DFT results

r2SCAN+rVV10 gives PbO2 (Pnma) a conventional cell volume of 168.2 Å³ and a number of atoms in the cell of 12.
LDA gives GaAl3O6 (R3) a conventional cell volume (hexagonal axes) of 259.2 Å³ and a number of formula units Z of 3.
PET-OMAD-S+D3(BJ) (machine-learned potential) predicts that trigonal ordered InP0.5Sb0.5 (P3m1) has a volume of the conventional unit cell (4 atoms) of 115.1 Å³ and a volume per atom of 28.77 Å³.
r²SCAN gives tetragonal InLiNa2Pd4 (P4/mmm) a unit cell volume (8 atoms) of 135.3 Å³.
PBEsol+D3(BJ) gives MoSi2-type AlAu2 a volume of the unit cell (Z = 2) of 94.55 Å³ and a volume per atom of 15.76 Å³.
rev-vdW-DF2 predicts that trigonal FFeSe (P3m1) has a conventional cell volume of 47.70 Å³ and a number of formula units Z of 1.
optB86b-vdW predicts that SrPtSn2Si (I4mm) has a conventional cell volume (10 atoms) of 234.8 Å³.
r²SCAN gives hexagonal FeGa3Ge2Sc3 (P-62m) a cell volume V of 151.7 Å³ and a number of formula units Z of 1.